Calculated properties

We ran r2SCAN on MgIr3Si7 [R-3c] and found that its one-dimensional rms displacement of Mg atoms at 298 K is 0.118 Å, its one-dimensional rms displacement of Ir atoms at 298 K is 0.053 Å and its one-dimensional rms displacement of Si atoms at 298 K is 0.070 Å.
When rhombohedral SrThP2 [R-3m] is calculated with r2SCAN+rVV10, the low-frequency dielectric constant is 27.
We ran r2SCAN+U on trigonal KTlUI6 [P-31c] and found that its number of 5f electrons per uranium atom in filled states is 2.8, its U 5f-band center vs. VBM (occupied states) is -0.89 eV, its number of 5p electrons per iodine atom in filled states is 5.3 and its I 5p-band center vs. VBM (occupied states) is -1.34 eV.
We ran r2SCAN on monoclinic Nb2Se3 [P21/m] (+3.6% equibiaxial strain in (100)) and found that its N(E) within ~0.2 eV of EF is 0.507 states/eV per atom, its total energy per atom referenced to zero strain is 22.80 meV/atom and its mean biaxial stress (tension positive) is 4.481 GPa.